Calculated properties

| compound | symmetry | theory | result |
|---|---|---|---|
| Co1 Ni2 Pt1 | No. 123 | r²SCAN | sizes of spin moments (with spin-orbit coupling, Co) 2.11 μB; sizes of spin moments (with spin-orbit coupling, Ni) 0.90 μB; sizes of spin moments (with spin-orbit coupling, Pt) 0.40 μB; net spin moment (with spin-orbit coupling) 4.06 μB per formula unit |
| Y3Np2O10 | C2/m | r²SCAN | sizes of spin moments (with spin-orbit coupling, Np) 1.36 μB; net spin moment (with spin-orbit coupling) 2.79 μB per formula unit |
| Co1 Ir5 Nb2 | No. 38 | r²SCAN | sizes of spin moments (with spin-orbit coupling, Co) 1.59 μB |
| Ce2 I2 Si1 | No. 164 | r2SCAN+rVV10 | sizes of spin moments (with spin-orbit coupling, Ce) 0.91 μB |
| Eu4 I6 O1 | No. 186 | r2SCAN+rVV10 | sizes of spin moments (with spin-orbit coupling, Eu) 6.69 μB; net spin moment (with spin-orbit coupling) 27.92 μB per formula unit |
| AmOBr (americium oxybromide) | No. 129 | r²SCAN | sizes of spin moments (with spin-orbit coupling, Am) 5.24 μB; net spin moment (with spin-orbit coupling) 5.84 μB per formula unit |
| Am1 Au1 Ra1 Se3 | No. 63 | r2SCAN+rVV10 | sizes of spin moments (with spin-orbit coupling, Am) 5.81 μB; net spin moment (with spin-orbit coupling) 5.86 μB per formula unit |
| Fe4 Mg1 Pt5 | No. 123 | r²SCAN | sizes of spin moments (with spin-orbit coupling, Fe) 3.31 μB; net spin moment (with spin-orbit coupling) 14.42 μB per formula unit |
| Ir1 Pt2 V1 | No. 40 | r²SCAN | sizes of spin moments (with spin-orbit coupling, V) 0.81 μB |
| Cu1 Ni2 O6 Sb1 | No. 146 | r2SCAN+U | sizes of spin moments (with spin-orbit coupling, Cu) 0.96 μB; sizes of spin moments (with spin-orbit coupling, Ni) 1.65 μB; sizes of spin moments (with spin-orbit coupling, O) 0.16 μB |
| Ac1 O6 Rh1 Sn1 | No. 163 | r²SCAN | sizes of spin moments (with spin-orbit coupling, Rh) 0.92 μB; net spin moment (with spin-orbit coupling) 1.98 μB per formula unit |
| Ce1 I6 K1 Li2 | No. 146 | r2SCAN+U | sizes of spin moments (with spin-orbit coupling, Ce) 1.02 μB; net spin moment (with spin-orbit coupling) 0.99 μB per formula unit |
| MnAu3 | P63/mmc | r²SCAN | sizes of spin moments (with spin-orbit coupling, Mn) 4.35 μB |
| Nb14WFe | Cmmm | r²SCAN | sizes of spin moments (with spin-orbit coupling, Fe) 2.31 μB |
| Cl7 Cs4 Np1 | No. 12 | r2SCAN+rVV10 | sizes of spin moments (with spin-orbit coupling, Np) 3.52 μB |
| NaSr2PuO6 | P21/c | r²SCAN | sizes of spin moments (with spin-orbit coupling, Pu) 1.07 μB; net spin moment (with spin-orbit coupling) 0.97 μB per formula unit |
| F6 Tl3 V1 | No. 166 | r2SCAN+U | sizes of spin moments (with spin-orbit coupling, V) 1.54 μB; net spin moment (with spin-orbit coupling) 2.00 μB per formula unit |
| Co2Pt | Cmcm | r²SCAN | sizes of spin moments (with spin-orbit coupling, Co) 2.06 μB; sizes of spin moments (with spin-orbit coupling, Pt) 0.38 μB; net spin moment (with spin-orbit coupling) 4.19 μB per formula unit |
| Fe2 Ir6 Ni1 | No. 136 | r²SCAN | sizes of spin moments (with spin-orbit coupling, Fe) 3.08 μB; sizes of spin moments (with spin-orbit coupling, Ni) 0.70 μB |
| Cs3 Ir1 Na1 O4 | No. 15 | r²SCAN | sizes of spin moments (with spin-orbit coupling, Ir) 1.12 μB; sizes of spin moments (with spin-orbit coupling, O) 0.26 μB |
| Ca1 Ge2 O7 Pu1 | No. 5 | r2SCAN+U | sizes of spin moments (with spin-orbit coupling, Pu) 3.37 μB; net spin moment (with spin-orbit coupling) 3.85 μB per formula unit |
| V2Ni3Pt | Pmm2 | r²SCAN | sizes of spin moments (with spin-orbit coupling, V) 0.31 μB |
| LaCe3Th2P6 | C2/m | r2SCAN+rVV10 | sizes of spin moments (with spin-orbit coupling, Ce) 0.88 μB |
| K2 O6 Pu1 Sr2 | No. 12 | r²SCAN | sizes of spin moments (with spin-orbit coupling, Pu) 1.87 μB; net spin moment (with spin-orbit coupling) 1.87 μB per formula unit |